monoclinic Li4MnSi2S7 (Cc) by r²SCAN -> E_hull 0.0 meV per atom, E_coh 4.03 eV per atom, volumetric mass density 2.17 g cm⁻³
KHg(CN)2I (Cmcm) by r²SCAN+rVV10 -> m_h* (∥ a) 0.54 m_e, c-axis hole mass m_h,c 0.75 m_e, effective hole mass parallel to b 40 m_e
monoclinic Cu2CdGeTeS3 (Cm) by HSE06 with spin–orbit coupling -> thermoelectric power of the undoped crystal along its lowest-resistivity direction at 600 K -286 μV/K, thermoelectric power of the undoped crystal along its lowest-resistivity direction at 900 K -185 μV/K, intrinsic thermopower along the second most conductive direction at 600 K -737 μV/K, intrinsic thermopower along the second most conductive direction at 900 K -496 μV/K, intrinsic thermopower along the third most conductive direction at 600 K -932 μV/K, intrinsic thermopower along the third most conductive direction at 900 K -607 μV/K
rhombohedral Ti8CN4 (R-3m) by r²SCAN -> average Bader charge of Ti 1.24 e, average Bader charge of C -2.25 e, average Bader charge of N -1.91 e
monoclinic LaBiO3 (P2_1/c) by r²SCAN with spin–orbit coupling -> valence-band spin-splitting energy 0.00 meV, spin-splitting parameter α of the valence band 0.00 eV Å, conduction band spin-splitting energy 0.00 meV, linear spin-splitting coefficient of the conduction band 0.00 eV Å
monoclinic MgCdO2 (Cm), N substituting for O, site 2a at 0.31 0 0.46, in the growth that favours it most by r²SCAN with HSE06 band edges -> defect formation energy at the valence band maximum (q = +1) 2.50 eV, defect formation energy at the valence band maximum (q = 0) 3.33 eV, defect formation energy at the valence band maximum (q = -1) 5.44 eV
cubic MgO (magnesium oxide) (Fm-3m), pair made of Al substituting for Mg and a vacancy on the O sublattice by r²SCAN (remark: at or just beyond a band edge in HSE06) -> ε(+/0) − E_v 5.82 eV
tetragonal RuIn3 (P4_2/mnm) by HSE06 -> calculated smallest valence-to-conduction band gap at the same k-point 1.110 eV
rutile titanium dioxide (P4_2/mnm) by r²SCAN with independent particles and HSE06's gap -> Abbe number 16.3, polarization-dependent absorption edge shift 0.08 eV, electronic contribution to the relative permittivity at the independent-particle level 5.96, theoretical maximum solar cell efficiency for a film 500 nm thick 0.3 %, α at λ = 589 nm 0.00 per μm; vs measured: electronic permittivity = 7 (rutile, single crystal, direction not clearly stated)
monoclinic Pd2Se (110) surface (C2/c), terminated by Se over Pd by r²SCAN -> electron work function 4.93 eV
MgMnInS4 (Imma) by r²SCAN -> manganese 3d density of states at the Fermi energy per eV per manganese atom 0.35, indium 5s density of states at the Fermi energy per eV per indium atom 0.001, indium 5p density of states at the Fermi energy per eV per indium atom 0.014, sulfur 3p density of states at the Fermi energy per eV per sulfur atom 0.18
MgSiO3 (C2/m) by MN12-L -> m_e* 0.43 m_e
orthorhombic Ca3YLu2Ni6 (Cmmm) by r²SCAN -> electronic density of states near the Fermi level (within about 0.4 eV) 0.581 states/eV per atom
cubic Xe(100)/orthorhombic Ba2ZnAs2(010) by r²SCAN+rVV10 with HSE06 band edges -> valence-band edge of Xe above that of Ba2ZnAs2 -5.32 eV, conduction-band edge of Xe above that of Ba2ZnAs2 0.533 eV
junction between InAs0.5Sb0.5 and In0.3125Ga0.6875Sb on a (001) Al0.5625Ga0.4375Sb substrate by HSE06 with spin–orbit coupling -> conduction-band edge of In0.3125Ga0.6875Sb above that of InAs0.5Sb0.5 0.483 eV, valence-band edge of InAs0.5Sb0.5 above that of In0.3125Ga0.6875Sb -0.222 eV, calculated bandgap of InAs0.5Sb0.5 0.0755 eV, calculated bandgap of In0.3125Ga0.6875Sb 0.336 eV
tetragonal ZrH2(101)/tetragonal Nd2O2Te(101) interface by r²SCAN+rVV10 (remark: this method failed a lab check: work of separation) -> separation work 0.84 J/m²